ZnAgMg [Immm]
functional: r²SCAN
absorption cross section per unit volume of a small sphere in water from 400 to 700 nm: 11 μm²/μm³
absorption cross section per unit volume of a small sphere in water from 700 to 1350 nm: 2.1 μm²/μm³

Sn2Cd2Sb3P [C2], at a temperature of 600 K
functional: r²SCAN+rVV10
lattice contribution to the thermal conductivity: 2.0 W m-1 K-1
phonon thermal conductivity of the isotopically pure crystal: 2.0 W m-1 K-1
lattice thermal conductivity κ_L for 100 nm grains: 1.2 W m-1 K-1
lattice thermal diffusivity: 1.5 mm²/s
volumetric specific heat at constant volume: 1.29 MJ/(m³ K)
mode-heat-capacity-weighted average anharmonic linewidth as a percentage of frequency: 4.1

Pt3Sr2O8 [C2/m]
functional: r²SCAN with spin–orbit coupling
remark: The undoped crystal's own electrons and holes change the coefficient by 10 μV/K or more up to 10¹⁸ per cm³ at 900 K, and the second set's often at heavier doping and lower temperature too. Those values hang on the gap, and on giving electrons and holes the same relaxation time. r2SCAN usually makes a gap too narrow. HSE06 gives these bands a gap of 2.90 eV
intrinsic thermopower at 900 K: -209 μV K⁻¹

YC2/GaN(000-1) Schottky junction
functional: r²SCAN
specific interface energy γ_i: 0.91 J/m2

HfCaF6 [Cmme]
functional: r²SCAN
effective mass of electrons: 8.70 m0

TiCs2Cl2F4 [C2/m]
functional: r²SCAN+rVV10
Ti NQCC (absolute value): 52.7 MHz
frequency of the uppermost Ti NQR line: 11.2 MHz
zz component of the Cl electric-field-gradient tensor in its principal axis system: 8.84 ×10²¹ V/m²
η_Q(Cl): 0.09
Cl NQCC (absolute value): 17.5 MHz
frequency of the uppermost Cl NQR line: 8.74 MHz

ZnAu2Pd [I4/mmm]
functional: r²SCAN
heat of formation: -0.26 eV atom⁻¹

FeV3 [Pm-3n], (110) facet, terminated by V over Fe and, on the other side, terminated by V over V and Fe
functional: r²SCAN
averaged surface energy E_surf: 3.11 J/m2
mean tensile surface stress averaged over in-plane directions: 0.8 N/m

Zr4GeTe4 [C2/m]
functional: r²SCAN+rVV10
interband imaginary permittivity ε″ at 0.5 eV: 9.9
interband imaginary permittivity ε″ at 0.75 eV: 5.4
interband imaginary permittivity ε″ at 1 eV: 11
interband imaginary permittivity ε″ at 1.25 eV: 16
interband imaginary permittivity ε″ at 1.5 eV: 19
interband imaginary permittivity ε″ at 2 eV: 16

CrMn2SnN [P4/mmm]
functional: r²SCAN
plasma frequency: 3.18 eV
rms Fermi velocity ⟨v_F²⟩^(1/2): 4.26 ×10⁵ m/s
product of electrical resistivity ρ and carrier mean free path λ: 21.2 ×10⁻¹⁶ Ω m²
smallest intraband plasma frequency: 1.73 eV
maximum plasma frequency: 3.70 eV
ρλ along the most favorable axis: 15.9 ×10⁻¹⁶ Ω m²

Ag16Ca6N [Im-3m]
functional: r²SCAN
C11: 102 GPa
C12: 59.8 GPa
C44: 33.7 GPa

Al7GaSb4As4 [Pmm2]
functional: HSE
Sb–neighbour distance averaged over the 4 closest atoms: 2.630 Å

Mo3TaZr2 [R-3m]
functional: r²SCAN
Zr 4d projected DOS at the Fermi level (states/eV per Zr atom): 0.55
Ta 5d projected DOS at the Fermi level (states/eV per Ta atom): 0.66
Mo 4d projected DOS at the Fermi level (states/eV per Mo atom): 0.42

Cs6HfS4 [P63mc]
functional: r²SCAN+rVV10
zz component of the Hf electric-field-gradient tensor in its principal axis system: -4.07 ×10²¹ V/m²
η_Q(Hf): 0.00
Hf NQCC (absolute value): 331 MHz
frequency of the uppermost Hf NQR line: 71.0 MHz

Bi2Sr2O2S3 [C2/m], CB electrons
functional: r²SCAN with spin–orbit coupling
absolute Seebeck coefficient S(T = 900 K) at doping level N = 1e+18 cm⁻³: -680 μV K⁻¹
absolute Seebeck coefficient S(T = 900 K) at doping level N = 1e+19 cm⁻³: -485 μV K⁻¹
absolute Seebeck coefficient S(T = 900 K) at doping level N = 1e+20 cm⁻³: -288 μV K⁻¹
absolute Seebeck coefficient S(T = 900 K) at doping level N = 1e+21 cm⁻³: -100 μV K⁻¹

CdSiAsP [I2_12_12_1]
functional: r²SCAN
mean net atomic charge of Cd from Bader analysis: 0.62 e
mean net atomic charge of Si from Bader analysis: 1.76 e
mean net atomic charge of As from Bader analysis: -1.02 e
mean net atomic charge of P from Bader analysis: -1.36 e

Co2TiGe [Fm-3m]
functional: PBEsol+DMFT at 600 K with a fixed double counting
magnetic-ion character at the poorer band edge in DMFT, set to 0 if gapless or if a wide band determines the gap: 0.00 %

TlYP2Se6 [P21]
functional: r²SCAN+rVV10
zz component of the Tl electric-field-gradient tensor in its principal axis system: 4.88 ×10²¹ V/m²
η_Q(Tl): 0.20
zz component of the Y electric-field-gradient tensor in its principal axis system: 2.67 ×10²¹ V/m²
η_Q(Y): 0.98

La3MgN [Pmmm], -1% equibiaxial strain in (010)
functional: r²SCAN
longest N–neighbour distance in the first coordination sphere: 2.602 Å
strain along the (010) plane normal: 0.618 %

rhombohedral Bi2Se3 [R-3m]
functional: r²SCAN+rVV10
Bi 6s orbital occupancy per atom: 2.0
occupied Bi 6s band center relative to the valence band maximum: -10.48 eV
Bi 6p orbital occupancy per atom: 2.3
Se 4p orbital occupancy per atom: 4.5
occupied Se 4p band center relative to the valence band maximum: -2.42 eV

RhLiK2H6 [P-3m1]
functional: HSE
computed bandgap energy: 4.46 eV

C49 HfSi2, +1.5% equibiaxial strain in (010)
functional: r²SCAN
frequency of the lowest Γ-point optical mode (negative values denote imaginary frequencies): 105.3 1/cm

Pt2MoV [P4/mmm]
functional: r²SCAN
mean net atomic charge of V from Bader analysis: 1.15 e
mean net atomic charge of Mo from Bader analysis: 0.71 e
mean net atomic charge of Pt from Bader analysis: -0.93 e

CrScC2 [P6_3/mmc]
functional: r²SCAN
modulus of rigidity (G): 140 GPa
Young's modulus E: 336 GPa
transverse contraction ratio: 0.21
ρ_calc: 4.83 g/cm^3
hydrostatic bulk modulus: 190 GPa
Ranganathan–Ostoja-Starzewski anisotropy index: 0.10